Calculated properties

At the rev-vdW-DF2 level, Sn3S2Se (space group C2/m, #12) shows a unit cell volume of 601.4 Å³, a number of atoms in the cell of 24 and a volume per atom of 25.06 Å³. At the PBEsol level, Hf3SnN (space group Cmcm) shows a cell volume (20 atoms) of 345.4 Å³. At the r2SCAN+rVV10 level, LiV2Al2C (space group P6_3/mmc, #194) shows a unit cell volume of 160.8 Å³ and a number of atoms in the cell of 12. At the MACE-MPA-0 (machine-learned potential) level, Ta5NbN6 (space group P-62m, #189) shows a volume of the conventional unit cell (12 atoms) of 134.0 Å³ and a volume per atom of 11.17 Å³.